Calculated properties

When Y<sub>3</sub>CSe<sub>2</sub> (Immm) is calculated with r2SCAN, the energy above hull (E<sub>hull</sub>) is 47 meV/atom, the E<sub>coh</sub> is 5.77 eV atom⁻¹, the electronic DOS g(E<sub>F</sub>) is 0.28 per eV per atom, the Sommerfeld parameter γ from the bare DOS at E<sub>F</sub> is 3.96 mJ/(mol K²) and the ρ<sub>calc</sub> is 5.62 g/cc.

When InCo<sub>4</sub>Pt (P-6m2) is calculated with PBEsol+DMFT, the Sommerfeld constant is 90.00 mJ/(mol K²).

We ran r2SCAN on AgZn7Ga4 (P-3m1) and found that its energy above hull (E<sub>hull</sub>) is 75 meV/atom, its E<sub>coh</sub> is 1.98 eV atom⁻¹, its electronic DOS g(E<sub>F</sub>) is 0.28 per eV per atom, its Sommerfeld parameter γ from the bare DOS at E<sub>F</sub> is 8.0 mJ/(mol K²) and its ρ<sub>calc</sub> is 7.44 g/cc.

We ran r2SCAN on VAlGd<sub>3</sub>S<sub>7</sub> (P6<sub>3</sub>) and found that its C<sub>V</sub> at 50 K is 66 J/(mol K), its C<sub>V</sub> at 100 K is 155 J/(mol K), its C<sub>V</sub> at 200 K is 241 J/(mol K), its C<sub>V</sub> at 298 K is 270 J/(mol K), its C<sub>V</sub> at 600 K is 292 J/(mol K) and its C<sub>V</sub> at 1000 K is 296 J/(mol K).

We ran r2SCAN on Ga<sub>3</sub>IrTi<sub>6</sub> (P2<sub>1</sub>/m) and found that its energy above hull (E<sub>hull</sub>) is 71 meV/atom, its E<sub>coh</sub> is 4.90 eV atom⁻¹, its electronic DOS g(E<sub>F</sub>) is 0.53 per eV per atom, its Sommerfeld parameter γ from the bare DOS at E<sub>F</sub> is 12.4 mJ/(mol K²), its ρ<sub>calc</sub> is 7.32 g/cc and its ΔE<sub>f</sub> with SOC is -0.528 eV atom⁻¹.

When the (101) surface of Co2ZnAl3 (P4/mmm) (10.9 Å film) is calculated with PBEsol+DMFT, the Sommerfeld constant is 17.292 mJ/(mol K²).

We ran r2SCAN on Ta<sub>3</sub>La<sub>2</sub>Si<sub>4</sub> (P2<sub>1</sub>/c) and found that its energy above hull (E<sub>hull</sub>) is 100 meV/atom, its E<sub>coh</sub> is 6.23 eV atom⁻¹, its electronic DOS g(E<sub>F</sub>) is 0.50 per eV per atom, its Sommerfeld parameter γ from the bare DOS at E<sub>F</sub> is 10.53 mJ/(mol K²), its ρ<sub>calc</sub> is 8.95 g/cc and its ΔE<sub>f</sub> with SOC is -0.633 eV atom⁻¹.

When GaRuMnMg (F-43m) is calculated with r2SCAN, the energy above hull (E<sub>hull</sub>) is 40 meV/atom, the E<sub>coh</sub> is 3.74 eV atom⁻¹, the electronic DOS g(E<sub>F</sub>) is 0.28 per eV per atom, the Sommerfeld parameter γ from the bare DOS at E<sub>F</sub> is 2.64 mJ/(mol K²) and the ρ<sub>calc</sub> is 7.18 g/cc.

We ran PBEsol+DMFT on Cu<sub>3</sub>Al<sub>2</sub>Ni (Pmmm) and found that its Sommerfeld constant is 4.230 mJ/(mol K²).

When TlBaRb<sub>2</sub>As<sub>2</sub> (Pmc2<sub>1</sub>) is calculated with r2SCAN+rVV10, the energy above hull (E<sub>hull</sub>) is 8 meV/atom, the E<sub>coh</sub> is 2.76 eV atom⁻¹, the electronic DOS g(E<sub>F</sub>) is 0.27 per eV per atom, the Sommerfeld parameter γ from the bare DOS at E<sub>F</sub> is 3.78 mJ/(mol K²), the ρ<sub>calc</sub> is 5.38 g/cc and the ΔE<sub>f</sub> with SOC is -0.707 eV atom⁻¹.

When AgCu<sub>3</sub>Ca<sub>4</sub> (Pmm2) is calculated with r2SCAN, the energy above hull (E<sub>hull</sub>) is 13 meV/atom, the E<sub>coh</sub> is 3.01 eV atom⁻¹, the electronic DOS g(E<sub>F</sub>) is 0.53 per eV per atom, the Sommerfeld parameter γ from the bare DOS at E<sub>F</sub> is 10.00 mJ/(mol K²) and the ρ<sub>calc</sub> is 3.89 g/cc.

When CuIrFe<sub>4</sub>Ge<sub>2</sub> (P-4m2) is calculated with PBEsol+DMFT, the Sommerfeld constant is 182.16 mJ/(mol K²).